DFT results

| Formula | Symmetry | System | Theory | Remark | Result |
|---|---|---|---|---|---|
| MgMn2O4 | Imma | at 300 K | r2SCAN+U | - | lattice thermal conductivity (a) 21 W/(m K); lattice thermal conductivity (b) 16 W/(m K); lattice thermal conductivity (c) 17 W/(m K) |
| Ca4AsPO | I4mm | As vacancy, in the growth that favours it most | r2SCAN with HSE06 band edges | further charges may be stable | formation energy with Fermi level at valence band top (charge +3) -2.03 eV; formation energy with Fermi level at valence band top (charge +2) -1.85 eV; formation energy with Fermi level at valence band top (charge +1) -0.89 eV; formation energy with Fermi level at valence band top (charge 0) 1.14 eV |